DFT results

When SrWO4 (I41/a) is measured, the formation enthalpy is -1621.3 kJ/mol (298 K).
Q: What does SCAN give for scheelite strontium tungsten oxide [I4$_1$/a, No. 88]?
A: The enthalpy of formation is -2.9 eV/atom.

Q: What does r2SCAN meta-GGA give for monoclinic Ba$_2$O$_6$PuTa [C2/m, No. 12]?
A: The m$_e$* along b is 2.9 m_e, the electron effective mass m$_e$* at 13° from c is 3.0 m_e and the effective electron mass at 13° to the a* axis is 9.3 m_e.

Task: estimate the the study of a defect (r2SCAN, against HSE06's band edges) result for nitrogen at the oxygen position ($\mathrm{N_{O}}$) in monoclinic LaMoO$_5$ [P2$_1$/c, No. 14].
Answer: formation energy of the defect with the Fermi level at mid-gap, under growth conditions that favour it 4.01 eV

Task: estimate the r2SCAN meta-GGA result for cubic BaH$_6$RbRh [F-43m, No. 216].
Answer: enthalpy of formation -0.6 eV/atom

Task: estimate the r2SCAN meta-GGA result for Li2RuTeO6 [Pnn2].
Answer: ⟨q$_{Bader}$⟩(Li) 0.91 e, ⟨q$_{Bader}$⟩(Ru) 1.92 e, ⟨q$_{Bader}$⟩(Te) 3.32 e and ⟨q$_{Bader}$⟩(O) -1.18 e

Q: What does r2SCAN with HSE06 band edges give for the largely disordered BeTi–a-Al$_2$O$_3$ interface, with 2 interfacial O atoms per nm² (remark: a learned potential made the glass; doubtful)?
A: The barrier height Φ$_{Bp}$ is 4.736 eV.

Task: estimate the r2SCAN meta-GGA result for monoclinic Ni$_4$P$_4$Ti$_2$Zr [Pm, No. 6].
Answer: orbital-resolved DOS at E$_F$ for Zr 4d (eV⁻¹ per Zr atom) 0.27, orbital-resolved DOS at E$_F$ for Ti 3d (eV⁻¹ per Ti atom) 0.43, orbital-resolved DOS at E$_F$ for Ni 3d (eV⁻¹ per Ni atom) 0.19 and orbital-resolved DOS at E$_F$ for P 3p (eV⁻¹ per P atom) 0.066

Q: What does r2SCAN+rVV10 give for orthorhombic As$_2$GeTe$_4$ [Pnma, No. 62]?
A: The average on-site IFC (Ge) is 62 N/m, the average on-site IFC (As) is 81 N/m and the average on-site IFC (Te) is 78 N/m.

Task: estimate the r2SCAN+rVV10 result for Ba3SbO [Pm-3m].
Answer: imaginary part of the interband dielectric function at 3 eV 8.8 and imaginary part of the interband dielectric function at 5 eV 4.5

Task: estimate the DFT (PBEsol) result for orthorhombic Al$_5$As$_6$Ga [Pmm2, No. 25] (external pressure of 0.5 GPa).
Answer: calculated VBM–CBM gap 1.3 eV

Task: estimate the HSE06 hybrid DFT result for orthorhombic ordered Y$_2$As$_{0.5}$Sb$_{0.5}$Bi [Cmmm, No. 65].
Answer: calculated VBM–CBM gap 0.0 eV

Task: estimate the r2SCAN meta-GGA result for Pt2NiGe [Fmmm].
Answer: mean imaginary dielectric constant ε₂ due to interband transitions at wavelengths of 800 to 2500 nm 43